DFT results

Co₅Ga₄Ge (#123); r²SCAN; dielectric loss factor ε″ at 633 nm wavelength 16
KNaTl₂O₂ (#8); GGA-PBEsol; electron band mass 0.38 m₀
CrAlGe (#43); r²SCAN; average interband ε₂ between 800 and 2500 nm 26
P-3m1 TiSe2(0001) on Pn-3m Cu2O(111); r²SCAN+rVV10 with HSE06 band edges (remark: this method failed a lab check: a barrier's change between two metals on one substrate); electron Schottky barrier 1.14 eV; hole Schottky barrier 0.81 eV
HfNb₃Si₂C₆ (#156), in the HfTi₃Si₂C₆ lattice; r²SCAN; lowest zone-center optical phonon frequency (negative if imaginary) 46.91 cm⁻¹
Sc₄HfN₅ (105) (#71); r²SCAN; electron work function 2.32 eV
Ni₃PdZn₄ (#166); r²SCAN; plasma energy 6.10 eV; root-mean-square Fermi velocity 5.68 ×10⁵ m/s; figure of merit ρ_0λ 8.98 ×10⁻¹⁶ Ω m²; smallest principal plasma frequency 6.03 eV; ω_p,max 6.24 eV; resistivity scaling figure of merit ρλ for the best axis 8.89 ×10⁻¹⁶ Ω m²
Ga2AlN3 (Cmc21); rev-vdW-DF2; total magnetic moment per atom 0.00 Bohr magnetons per atom
Ca₃RhGa₃ (#12); r²SCAN; total magnetic moment per atom 0.00 Bohr magnetons per atom
Zr₄Au (#139); BLYP; average volume per atom 22.8 A^3/atom
C₁₀H₁₆Cl₄Se (#15); r²SCAN+rVV10; energy above the hull (EAH) 85 meV/atom; cohesive energy 4.15 eV/atom; density ρ 1.85 g/cm³
SrPdAl₃ (#42); HSE; average volume per atom 20.9 A^3/atom
RbGd(SeO4)2 (C2/m); r²SCAN; width of the fully spin-polarized energy window below the VBM 0.02 eV; opposite-spin CBM relative to the overall CBM 0.10 eV
Mn₃Pd₁₂Pt (#123); r²SCAN + SOC; spin part of the magnetisation 0.79 T
SrCa₃O₄ (#221), O-site Cl, Wyckoff position 1b at (0.5, 0.5, 0.5), most favourable chemical potential limit for the defect; r²SCAN with HSE06 band edges; formation energy (charge +1, Fermi level at VBM) -2.20 eV; formation energy (charge 0, Fermi level at VBM) 2.79 eV
PbGeF₆ (#148); HSE; calculated E_g^dir 6.94 eV; calculated band gap including spin-orbit coupling 6.40 eV; calculated direct band gap with SOC 6.51 eV